DFT results

compound; symmetry; case; theory; result
Al2GaAs3; Cmc2_1, #36; -; PET-MAD-S 1.6 (machine-learned potential); "lowest optical phonon at the zone centre (negative if imaginary) 63.21 cm⁻¹; mean lattice thermal conductivity at 300 K 34.63 W/(m K); mean lattice thermal conductivity at 300 K with a single isotope of each element 35.06 W/(m K)"
GeSn2S5Se; P3m1; -; MACE-MPA-0+D3(BJ) (machine-learned potential); lowest optical phonon at the zone centre (negative if imaginary) 18.86 cm⁻¹
CuLaS2; Pmma, #51; -; r²SCAN; lowest optical phonon at the zone centre (negative if imaginary) 29.77 cm⁻¹
MgZr2ScN; P4/mmm, #123; (001) biaxial strain, ε_∥ = +2.4%, ε_⊥ = 0; HSE06; lowest optical phonon at the zone centre (negative if imaginary) 177.2 cm⁻¹